With DFT (r2SCAN), we obtain for CaCu4Sb2 in R-3m a states at Fermi level with spin-orbit coupling of 0.25 per eV per atom.

Calculations on TaVPt6 in P4/mmm, #123 with DFT (r2SCAN) yield a states at Fermi level with spin-orbit coupling of 0.36 per eV per atom and a cohesive energy with spin-orbit coupling of 5.98 eV/atom.

Calculations on Mg4Zn3Sn in P4/mmm, #123 with DFT (r2SCAN) yield a states at Fermi level with spin-orbit coupling of 0.34 per eV per atom.

Calculations on HfZrZn2In in Amm2 with DFT (r2SCAN) yield a states at Fermi level with spin-orbit coupling of 0.41 per eV per atom.

Calculations on Sr2Pd3InSn4 in P-4m2, #115 with DFT (r2SCAN) yield a states at Fermi level with spin-orbit coupling of 0.41 per eV per atom.

With r2SCAN+rVV10, we obtain for RuTa3S8 in Imm2 a states at Fermi level with spin-orbit coupling of 0.23 per eV per atom and a cohesive energy with spin-orbit coupling of 5.59 eV/atom.

With DFT (r2SCAN), we obtain for MgRhAu2 in I4/mmm, #139 a states at Fermi level with spin-orbit coupling of 0.71 per eV per atom.

Calculations on Ti2FeIr2CuGa2 in P-4m2 with DFT (r2SCAN) yield a states at Fermi level with spin-orbit coupling of 0.52 per eV per atom.

With DFT (r2SCAN), we obtain for TiSiSb in P4/nmm, #129 a states at Fermi level with spin-orbit coupling of 0.43 per eV per atom.

With DFT (r2SCAN), we obtain for CaYPtCu in Amm2 a states at Fermi level with spin-orbit coupling of 0.66 per eV per atom and a cohesive energy with spin-orbit coupling of 4.49 eV/atom.

Calculations on LiSc2SnO in P4/mmm, #123 with DFT (r2SCAN) yield a states at Fermi level with spin-orbit coupling of 0.36 per eV per atom.

With DFT (r2SCAN), we obtain for Y3AuIn3Ge2 in P-62m, #189 a states at Fermi level with spin-orbit coupling of 0.56 per eV per atom.

Calculations on Y4RuIr in P2_1/c, #14 with DFT (r2SCAN) yield a states at Fermi level with spin-orbit coupling of 0.51 per eV per atom and a cohesive energy with spin-orbit coupling of 5.28 eV/atom.

With DFT (r2SCAN), we obtain for CaPtIn in Pnma, #62 a states at Fermi level with spin-orbit coupling of 0.43 per eV per atom.

Calculations on ScRh6Sb4 in P-6m2, #187 with DFT (r2SCAN) yield a states at Fermi level with spin-orbit coupling of 0.55 per eV per atom.

Calculations on CaPdBi3 in Amm2 with r2SCAN+rVV10 yield a states at Fermi level with spin-orbit coupling of 0.44 per eV per atom.

Calculations on Ce2FePt3Si4 in P-4m2, #115 with DFT (r2SCAN) yield a states at Fermi level with spin-orbit coupling of 0.59 per eV per atom.

Calculations on Ir2CuGe in Fm-3m with DFT (r2SCAN) yield a states at Fermi level with spin-orbit coupling of 0.34 per eV per atom.

With DFT (r2SCAN), we obtain for Pd4PtCu3 in Pmma a states at Fermi level with spin-orbit coupling of 0.65 per eV per atom.

With DFT (r2SCAN), we obtain for Ti3WRu2 in P4/mmm, #123 a states at Fermi level with spin-orbit coupling of 0.53 per eV per atom and a cohesive energy with spin-orbit coupling of 6.15 eV/atom.

With DFT (r2SCAN), we obtain for HoOs2Si2 in I4/mmm a states at Fermi level with spin-orbit coupling of 0.52 per eV per atom.

With DFT (r2SCAN), we obtain for ScHf5Rh6 in Cmmm a states at Fermi level with spin-orbit coupling of 0.83 per eV per atom and a cohesive energy with spin-orbit coupling of 6.39 eV/atom.

Calculations on LaPtAl4 in Cmcm, #63 with DFT (r2SCAN) yield a states at Fermi level with spin-orbit coupling of 0.32 per eV per atom and a cohesive energy with spin-orbit coupling of 4.68 eV/atom.

With DFT (r2SCAN), we obtain for Mg2ZnSn2 in Ibam a states at Fermi level with spin-orbit coupling of 0.35 per eV per atom.

With r2SCAN+rVV10, we obtain for Ca4SbAsN in Cmcm, #63 a states at Fermi level with spin-orbit coupling of 0.43 per eV per atom.

With DFT (r2SCAN), we obtain for IrPt2 in P-3m1 a states at Fermi level with spin-orbit coupling of 1.42 per eV per atom and a cohesive energy with spin-orbit coupling of 5.50 eV/atom.

Calculations on Nb4RhIr3 in Pmmm with DFT (r2SCAN) yield a states at Fermi level with spin-orbit coupling of 0.76 per eV per atom and a cohesive energy with spin-orbit coupling of 6.78 eV/atom.

With DFT (r2SCAN), we obtain for Mg3Au5 in Cmmm, #65 a states at Fermi level with spin-orbit coupling of 0.26 per eV per atom.

With DFT (r2SCAN), we obtain for Ba2Au4AlSi3 in P-4m2 a states at Fermi level with spin-orbit coupling of 0.38 per eV per atom.

With DFT (r2SCAN), we obtain for CePt3Al5 in Pnma, #62 a states at Fermi level with spin-orbit coupling of 0.44 per eV per atom.

Calculations on RhPtGa2 in P4/mmm, #123 with DFT (r2SCAN) yield a states at Fermi level with spin-orbit coupling of 0.30 per eV per atom.

With DFT (r2SCAN), we obtain for Ca2Ir4Ge3Si in P-4m2, #115 a states at Fermi level with spin-orbit coupling of 0.39 per eV per atom.